Cu$_{2}$AgCaF$_{8}$ (I$\bar{4}$); r²SCAN+U; average net Bader charge per Ag atom 1.33 e; average net Bader charge per Ca atom 1.70 e; average net Bader charge per Cu atom 1.42 e; average net Bader charge per F atom -0.73 e
Zn3TeSe2 (Cc); r²SCAN+rVV10; dω_max/dP 6.7 cm-1/GPa; −∂ln ν/∂ln V for the topmost phonon mode 1.88; minimum Grüneisen coefficient of vibrational modes with wavenumbers of at least 50 cm-1 -1.0; bulk modulus 62 GPa
ZrInNaBr$_{6}$ (P$\bar{3}$1c); r²SCAN+rVV10; formation energy per atom -1.43 eV atom⁻¹
Rh$_{5}$Ag$_{2}$ (I4/mmm), +3% uniaxial strain parallel to [001]; r²SCAN; softest optical mode frequency at q = 0 (negative if unstable) 58.19 cm^-1
ZrP$_{2}$O$_{6}$H$_{2}$ (P$\bar{3}$m1), under biaxial strain of -1.6% in the (0001) plane; rev-vdW-DF2 (remark: doubtful); electron effective mass m* 1.14 m0
Bi$_{3}$PbTl$_{4}$ (P4/mmm); r²SCAN; total magnetic moment per atom 0.00 μB per atom
BeO (Pm$\bar{3}$n); GGA-PBEsol (remark: without LO-TO splitting); maximum zone-center phonon frequency (no LO-TO splitting) 1020 cm^-1; vs experimental value: BeO (bromellite, P63mc): highest zone-centre phonon = 1097 cm⁻¹ (Raman)
Sn$_{2}$OF$_{2}$ (P2$_{1}$/m); r²SCAN+rVV10; E$_{hull}$ 65 meV atom⁻¹; E$_{coh}$ 4.30 eV atom⁻¹; theoretical density 5.54 g/cm³; formation energy E$_{f}$ calculated with spin–orbit coupling (SOC) -1.977 eV atom⁻¹; vs experimental value: Sn2OF2 (C2/m): density = 5.11 g/cm³ (single crystal, measured density)
ZnSe0.964O0.036 (F-43m), random alloy; HSE06; calculated band gap in the presence of spin-orbit coupling 2.05 eV; calculated E$_{g}$ bowing factor 7.04 eV; bowing parameter with spin-orbit coupling 7.11 eV
MoGd$_{2}$LiO$_{6}$ (C2/m); r²SCAN+U; calculated band gap 1.54 eV
AuSc$_{3}$N (Pm$\bar{3}$m); r²SCAN; number of 3d electrons per scandium atom in filled states 1.8; scandium 3d band centre (filled states only, Fermi level at zero) -2.14 eV; number of 5d electrons per gold atom in filled states 9.5; gold 5d band centre (filled states only, Fermi level at zero) -4.64 eV; number of 2p electrons per nitrogen atom in filled states 4.3; nitrogen 2p band centre (filled states only, Fermi level at zero) -4.28 eV
(SiO$_{2}$)$_{0.851}$(La$_{2}$O$_{3}$)$_{0.149}$ glass; r²SCAN (remark: a learned potential made the glass); DC dielectric constant 8.361
BaGeO$_{3}$ (C2/c); r²SCAN; bandgap pressure coefficient α$_{P}$ 70.2 meV/GPa; calculated band gap volume deformation potential -4.76 eV; bulk modulus 67.7 GPa
HfGeO$_{4}$ (Pc), constrained to the HfZrO$_{4}$ lattice; GGA-PBEsol; calculated band gap 2.54 eV
BiHf$_{4}$SbP$_{2}$ (P$\bar{6}$m2); r²SCAN (remark: metallic, and in good metals electrons carry most of the heat); K/μ 1.72; longitudinal sound velocity 4.49 km/s; shear wave velocity 2.57 km/s; mean sound velocity v$_{m}$ 2.85 km/s; Debye characteristic temperature 308 K; minimum phonon thermal conductivity 0.71 W/(m K)
Ni$_{2}$LiP$_{2}$ (I4/mmm), cadmium on the lithium site (Cd$_{\mathrm{Li}}$), 1/5 substitution; optB86b-vdW (remark: doubtful: it includes the strain energy of another functional's geometry); substitutional energy 1.70 eV